DFT results

SevenNet-l3i5 (machine-learned potential) run on Ni₄Co₂AuIn₃ in Pm, monoclinic, (001) biaxial strain, ε = +0.75% finished: volume = 16 Å³ per atom
r2SCAN run on NbMoGe in Pnma, orthorhombic finished: volume = 16 Å³ per atom